[PET-OMat-S+D3(BJ) (machine-learned potential)] PdSe6I2 in #2 (remark: doubtful: it relaxed to a cell whose proportions differ from the given one's by over 8%): VRH shear modulus G = 14.07 GPa, Hill-averaged Young's modulus = 35.08 GPa, ν_VRH = 0.246
[PET-OMAD-S (machine-learned potential)] HfZr5As8 in #82: VRH shear modulus G = 61.11 GPa, Hill-averaged Young's modulus = 157.1 GPa, highest Γ-point phonon frequency of the simulation cell = 216.1 cm^-1, enthalpy of mixing ΔH_mix from the I-43d end members Hf3As4 and Zr3As4 = 0.223 meV/atom, ν_VRH = 0.285, longitudinal acoustic velocity (polycrystalline average) = 5.117 km/s
[GGA-PBEsol] BaHfS3 in #12: VRH shear modulus G = 18.33 GPa, Hill-averaged Young's modulus = 48.40 GPa, ν_VRH = 0.320, longitudinal acoustic velocity (polycrystalline average) = 3.521 km/s, S-wave velocity of the polycrystalline material = 1.810 km/s, Debye characteristic temperature from elastic data = 207.9 K
[rVV10] Bi2SSeI2 in #6: VRH shear modulus G = 7.76 GPa, Hill-averaged Young's modulus = 20.47 GPa, ν_VRH = 0.319